DFT results

Task: estimate the r²SCAN shifted to the HSE06 gap result for Ca₂ZnZrS₅ [Cmc2₁].
Answer: refractive index n along [100] at λ = 589 nm 2.89, nb(589 nm) 2.74 and index of refraction along c at a wavelength of 589 nm 2.75

Q: What does PBEsol+D3(BJ) give for CH6BF4N3 [R3m]?
A: The electron effective mass m* is 2.29 m₀.

Q: What does r²SCAN give for a ZnGa₂GeN₄(101) slab [I4̄2m] (top layer half a layer of Zn, then N, from the bulk band edges)?
A: The surface electron affinity is 3.8 eV.

Experimentally, undoped BeTe (zinc blende, F-43m) has a band gap of 2.8 eV (300 K, indirect, optical reflection).
Q: What does HSE06 give for beryllium-site iron in beryllium telluride (BeTe) [F4̄3m] (substituted fraction x = 1/16) (remark: doubtful)?
A: The calculated width of the largest electronic gap close to EF is 1.205 eV.

Q: What does PBEsol give for Ge₂SnSiO₈ [Pmmm] (under uniaxial strain of -1% in the [001] direction)?
A: The hole effective mass mh* harmonically averaged over directions is 1.397 m₀, the energy difference ΔE with respect to the unstrained lattice is 1.489 meV atom⁻¹ and the σ_uniaxial (tensile > 0) is -4.560 GPa.

Q: What does r²SCAN+rVV10 give for the TiAl₃(001)/Ac(100) interface?
A: The work of separation W_sep is 2.17 J/m², the shortest interatomic distance across the interface is 3.29 Å and the CPD is 1.72 eV.

Q: What does PET-MAD-S 1.6 (machine-learned potential) give for AuGaSTe [Cc]?
A: The E_form is -0.4 eV/atom.

Q: What does r²SCAN give for delta-niobium(III) nitride?
A: The avg. Bader charge (Nb) is 1.84 e and the avg. Bader charge (N) is -1.84 e.